| crystal | symmetry | method | remark | average vF [10⁵ m/s] |
|---|---|---|---|---|
| CaGe | Cmcm, no. 63 | PW91 | doubtful | 3.840 |